DFT results

Compound  Symmetry  System  Theory  Median phonon MFP for thermal transport [nm]  Median group velocity vg of the heat carriers [km/s]  Median relaxation time of heat-carrying phonons [ps]
Mn₂RbCs₂F₇  I4/mmm, no. 139  at T = 300 K  r2SCAN+U  11  2.0  5.7
Ga₂EuSi₂O₈  P-3, no. 147  at T = 300 K  r2SCAN  18  2.4  7.5
barium metaphosphate  P2₁2₁2₁, no. 19  at T = 600 K  r2SCAN  1.6  2.0  1.0
ordered CdTe₀.₅S₀.₅  R3m, no. 160  at T = 300 K  r2SCAN+rVV10  56  1.6  32